## wurtsalt ZnZrN2 [#156], antisite Zn on the N sublattice, 1c position, (x, y, z) = (2/3, 1/3, 0.19)
r2SCAN with HSE06 band edges results
unpaired electron count at charge +3: 0.00
unpaired electron count at charge +1: 0.00
unpaired electron count at charge 0: 1
unpaired electron count at charge -2: 1

## Ba2 O6 Ti1 Zr1 [#225], Ti-site Al
r2SCAN with HSE06 band edges results
unpaired electron count at charge +1: 0.00
unpaired electron count at charge 0: 1
unpaired electron count at charge -1: 0.00

## B4C [Cm], B vacancy, site 2a at 0.69 0 0.81
r2SCAN with HSE06 band edges results
remark: further charges may be stable
unpaired electron count at charge +1: 0.00
unpaired electron count at charge 0: 1
unpaired electron count at charge -1: 0.00

## Fe1 P4 Si4 [#1], vacant Si site, at (0.85, 0.97, 0.7), Wyckoff 1a
r2SCAN with HSE06 band edges results
remark: further charges may be stable
unpaired electron count at charge +1: 1
unpaired electron count at charge 0: 0.00
unpaired electron count at charge -2: 2
unpaired electron count at charge -3: 1

## ilmenite-type CaSnO3, Sn-site Al
r2SCAN with HSE06 band edges results
unpaired electron count at charge +2: 1

## L-SbOF, F-site S
r2SCAN+rVV10 with HSE06 band edges results
remark: further charges may be stable
unpaired electron count at charge +3: 0.00
unpaired electron count at charge +1: 0.00
unpaired electron count at charge 0: 1
unpaired electron count at charge -1: 0.00

## Ba5 N6 Si2 [#19], Ba-site K, at (0.17, 0.74, 0.23), Wyckoff 4a
r2SCAN with HSE06 band edges results
remark: further charges may be stable
unpaired electron count at charge 0: 1
unpaired electron count at charge -1: 0.00

## As1 P3 Si2 Zn2 [#5], vacant Zn site
r2SCAN with HSE06 band edges results
remark: further charges may be stable
unpaired electron count at charge +2: 0.00
unpaired electron count at charge -1: 1
unpaired electron count at charge -2: 0.00